HSE06 gives Li₂Sr₂PAs (P6̄m2) a conventional cell volume of 137.2 Å³, a number of atoms in the cell of 6 and a volume per atom of 22.87 Å³.
r2SCAN gives Na7Te2F3 (P4/mmm) a unit cell volume (Z = 3) of 703.4 Å³.
WC predicts that BiNiO3 (R-3c) has a conventional cell volume (hexagonal axes) of 327.3 Å³ and a number of formula units Z of 6.
AM05 gives Ga2AlIn2As5 (R3m) a unit cell volume (hexagonal axes) of 751.2 Å³ and a number of formula units Z of 3.
PBE predicts that CaPbHfTiO₆ (I4̄) has a volume of the conventional unit cell of 255.7 Å³ and a number of formula units Z of 2.
rev-vdW-DF2 gives sodium calcium fluoride (NaCa₃F₆) (R3̄m) a volume of the unit cell (hexagonal axes, Z = 3) of 485.7 Å³.
PET-MAD-S 1.6+D3(BJ) (machine-learned potential) predicts that Al₂SeS (P6₃mc) has a unit cell volume of 186.4 Å³, a number of formula units Z of 2 and a volume per atom of 23.30 Å³.
HSE06 gives scandium ruthenium cobalt carbide (ScRuCo₂C) (P4/mmm) (remark: doubtful) a cell volume (5 atoms) of 60.64 Å³.
r2SCAN gives BiBO₃ (Cc) a unit-cell volume of 257.2 Å³ and a number of formula units Z of 4.
r2SCAN+rVV10 gives calcium lead selenide (CaPb₄Se₅) (I4/mmm) a unit cell volume (Z = 2) of 568.8 Å³.
PET-OMat-S (machine-learned potential) predicts that cadmium zirconium nitride (CdZr₂N) (R3̄m) has a cell volume (hexagonal axes, 12 atoms) of 212.0 Å³.
PET-OMat-S (machine-learned potential) gives Zn₈S₃SeTe₄ (P3m1) a volume of the conventional unit cell (16 atoms) of 404.3 Å³ and a volume per atom of 25.27 Å³.
SCAN+rVV10 gives P (R-3m) a cell volume V (hexagonal axes, 24 atoms) of 620.2 Å³.
r2SCAN gives calcium iridium gold nitride (Ca₂IrAuN) (P4/mmm) a cell volume V of 95.35 Å³ and a number of formula units Z of 1.
HSE06 predicts that As₄Te₃ (R3̄m) has a volume of the conventional unit cell (hexagonal axes) of 546.4 Å³ and a number of atoms in the cell of 21.
SCAN gives scandium copper sulfide (ScCuS₂) (P3m1) a cell volume V (Z = 1) of 72.17 Å³.